First-principles data

## Zn5In in Cmmm
r2SCAN meta-GGA results
real dielectric function ε_1(633 nm): -27
Im(ε) at 633 nm: 7.0

## MnCrYbP₂ in I4̄m2, no. 119
r2SCAN meta-GGA results
real dielectric function ε_1(633 nm): 5.5
Im(ε) at 633 nm: 14

## ScAg₂BaSe₄ in I222, no. 23
r2SCAN+rVV10 results
real dielectric function ε_1(633 nm): 4.1
Im(ε) at 633 nm: 2.1

## PtCuO₂ in Pmmm, no. 47
r2SCAN+U results
real dielectric function ε_1(633 nm): 3.5
Im(ε) at 633 nm: 5.9

## CuRhHf₄ in P4/mmm, no. 123
r2SCAN meta-GGA results
real dielectric function ε_1(633 nm): 3.6
Im(ε) at 633 nm: 21

## AlPd₃Li₂ in P3̄m1, no. 164
r2SCAN meta-GGA results
real dielectric function ε_1(633 nm): -11
Im(ε) at 633 nm: 15

## MgLa₅ in P4/mmm, no. 123
r2SCAN meta-GGA results
real dielectric function ε_1(633 nm): -8.5
Im(ε) at 633 nm: 21

## V2MnGa in Immm
r2SCAN meta-GGA results
real dielectric function ε_1(633 nm): 12
Im(ε) at 633 nm: 26

## Ga₂IrRuSr in I4̄m2, no. 119
r2SCAN meta-GGA results
real dielectric function ε_1(633 nm): -1.7
Im(ε) at 633 nm: 12

## Cu₂Ni₂La₃Ge₂Si₂ in Immm, no. 71
r2SCAN meta-GGA results
real dielectric function ε_1(633 nm): 2.0
Im(ε) at 633 nm: 13

## Sn₂In₂Ag₇Mg in I4/mmm, no. 139
r2SCAN meta-GGA results
real dielectric function ε_1(633 nm): -23
Im(ε) at 633 nm: 15

## PtPd₅Hf₂ in Pbam, no. 55
r2SCAN meta-GGA results
real dielectric function ε_1(633 nm): 35
Im(ε) at 633 nm: 29

## Sn₃IrLa₄ in Pmm2, no. 25
r2SCAN meta-GGA results
real dielectric function ε_1(633 nm): 4.0
Im(ε) at 633 nm: 16

## Ti2Pd9Sn in P4/mmm
r2SCAN meta-GGA results
real dielectric function ε_1(633 nm): -1.6
Im(ε) at 633 nm: 43

## ZnAuBaGe₂ in I4̄m2, no. 119
r2SCAN meta-GGA results
real dielectric function ε_1(633 nm): 5.1
Im(ε) at 633 nm: 16

## CuGeTe₄ in C2/m, no. 12
r2SCAN+rVV10 results
real dielectric function ε_1(633 nm): -25
Im(ε) at 633 nm: 12

## Ga₄PtRu₂ in I4/mmm, no. 139
r2SCAN meta-GGA results
real dielectric function ε_1(633 nm): -2.8
Im(ε) at 633 nm: 14

## PtNiVTa in Pmmm, no. 47
r2SCAN meta-GGA results
real dielectric function ε_1(633 nm): -8.4
Im(ε) at 633 nm: 29

## Al₈Au₄LaGe in I4/mmm, no. 139
r2SCAN meta-GGA results
real dielectric function ε_1(633 nm): 4.1
Im(ε) at 633 nm: 13

## BaSrAu2Sb2 in P-3m1
r2SCAN+rVV10 results
real dielectric function ε_1(633 nm): 17
Im(ε) at 633 nm: 17

## Sr4Bi2N in I4/mmm
r2SCAN+rVV10 results
real dielectric function ε_1(633 nm): 5.4
Im(ε) at 633 nm: 0.39

## Y3Zn9Ga2 in Immm
r2SCAN meta-GGA results
real dielectric function ε_1(633 nm): -6.4
Im(ε) at 633 nm: 21

## Ag4Au5Zn in P4/mmm
r2SCAN meta-GGA results
real dielectric function ε_1(633 nm): -16
Im(ε) at 633 nm: 3.1

## Ga₃PtY₃Si₂ in P6̄2m, no. 189
r2SCAN meta-GGA results
real dielectric function ε_1(633 nm): 8.8
Im(ε) at 633 nm: 24

## GaPdHf in P6̄2m, no. 189
r2SCAN meta-GGA results
real dielectric function ε_1(633 nm): 10
Im(ε) at 633 nm: 24

## TaYC₂ in Pnma, no. 62
r2SCAN meta-GGA results
real dielectric function ε_1(633 nm): 7.4
Im(ε) at 633 nm: 16

## Ag₅PdY₆ in Cmmm, no. 65
r2SCAN meta-GGA results
real dielectric function ε_1(633 nm): -3.0
Im(ε) at 633 nm: 5.8

## BiSc₆P₂S₃ in C2/m, no. 12
r2SCAN meta-GGA results
real dielectric function ε_1(633 nm): 4.8
Im(ε) at 633 nm: 7.8

## RhCa₃ in P6₃/m, no. 176
r2SCAN meta-GGA results
real dielectric function ε_1(633 nm): -3.5
Im(ε) at 633 nm: 9.8

## InRh₂Si in Cmcm, no. 63
r2SCAN meta-GGA results
real dielectric function ε_1(633 nm): 0.35
Im(ε) at 633 nm: 16

## Ni₂ScGe₂Si in I4/mmm, no. 139
r2SCAN meta-GGA results
real dielectric function ε_1(633 nm): 3.2
Im(ε) at 633 nm: 18

## TiIrO4 in Cmmm
r2SCAN meta-GGA results
real dielectric function ε_1(633 nm): 7.5
Im(ε) at 633 nm: 3.6